At the MS2 level, NbAuAl (space group I4mm) shows a unit cell volume of 98.54 Å³ and a number of formula units Z of 2.

At the WC level, alpha-KBH₄ (space group F-43m, No. 216) shows a unit cell volume of 276.2 Å³ and a number of atoms in the cell of 24.

According to HSE06, CuKO (space group I4/mmm, No. 139) has a unit cell volume of 481.9 Å³ and a number of formula units Z of 8.

According to r²SCAN, Sn₂Pd₂Sr (space group I4/mmm, No. 139) has a unit cell volume (10 atoms) of 239.1 Å³ and a volume per atom of 23.91 Å³.

At the r²SCAN level, rocksalt LaTe (space group Fm-3m, No. 225) shows a unit cell volume of 273.5 Å³, a number of formula units Z of 4 and a volume per atom of 34.19 Å³.

At the AM05 level, Ti2FeRuAl4 (space group P-4m2) shows a unit cell volume (Z = 1) of 109.5 Å³.

According to PET-MAD-S 1.6 (machine-learned potential), Zn₂Hg₂BeS₅ (space group R3m, No. 160) has a unit cell volume (hexagonal axes) of 627.0 Å³ and a number of formula units Z of 3.

According to PBEsol, BiCsO₂ (space group C2/c, No. 15) has a unit cell volume (16 atoms) of 382.2 Å³.